First-principles data

With PBE, we obtain for rock-salt CdTe in Fm-3m a unit cell volume (Z = 4) of 229.6 Å³.
With MACE-MPA-0 (machine-learned potential), we obtain for SrSbNO2 in I4/mcm a volume of the conventional unit cell (20 atoms) of 273.5 Å³ and a volume per atom of 13.68 Å³.
With r2SCAN, we obtain for AgClF in P41 a cell volume of 238.7 Å³ and a number of formula units Z of 4.
Calculations on Re3Si4 in I4/mmm with HSE06 yield a cell volume V (Z = 2) of 180.7 Å³.
Calculations on VTaCSi in R3m with PBE yield a cell volume V (hexagonal axes, 12 atoms) of 155.7 Å³.
With r2SCAN, we obtain for SrP3 in C2/m a unit cell volume (Z = 4) of 361.4 Å³.
Calculations on RhAu2FeO4 in R-3m with r2SCAN+U yield a unit-cell volume (hexagonal axes) of 302.6 Å³, a number of formula units Z of 3 and a volume per atom of 12.61 Å³.
Calculations on Cu4SiGe in Imma with PET-OMAD-S (machine-learned potential) yield a volume of the conventional unit cell (24 atoms) of 310.7 Å³.
With r2SCAN, we obtain for CuRe3Ti4 in Im-3m a cell volume of 236.3 Å³, a number of formula units Z of 2 and a volume per atom of 14.77 Å³.
Calculations on HgZnCd4Se6 in Cm with Stillinger-Weber (force field) yield a cell volume V (24 atoms) of 645.1 Å³.
With r2SCAN+rVV10, we obtain for LuPaSe4 in P2/c a unit cell volume (12 atoms) of 351.4 Å³.
Calculations on CaFe2Cl8 in C2/c with r2SCAN+U+rVV10 yield a unit cell volume of 1203 Å³ and a number of formula units Z of 4.